| Crystal | Symmetry | Method | Remark | Result |
|---|---|---|---|---|
| TaCrMo4C4 | P2/m | DFT-HSE06 | doubtful | conventional cell volume (10 atoms) 114.1 Å³; volume per atom 11.41 Å³ |
| monoclinic Au₂NiSn₄ | C2/m, no. 12 | r2SCAN+rVV10 | - | conventional cell volume (14 atoms) 300.7 Å³ |
| tetragonal Ca₂O₆SnTa | P4/mmm, no. 123 | MACE-MPA-0 (machine-learned potential) | - | conventional cell volume (10 atoms) 134.9 Å³ |
| monoclinic CrO₂Pd | C2/m, no. 12 | DFT-PBE | - | conventional cell volume (8 atoms) 90.99 Å³ |
| CaGa3Al | I4mm | r2SCAN+D4 | - | conventional cell volume 199.2 Å³; number of atoms in the cell 10 |
| WS3 | Imma | DFT-PBEsol | - | conventional cell volume 301.0 Å³; number of formula units Z 4 |
| monoclinic Ca₂O₈Sn₃ | C2/m, no. 12 | DFT-HSE06 | - | conventional cell volume (Z = 2) 359.8 Å³ |
| monoclinic Ba₂Bi₂O₂Se₃ | C2/m, no. 12 | DFT (LDA) | - | conventional cell volume 457.1 Å³; number of formula units Z 2 |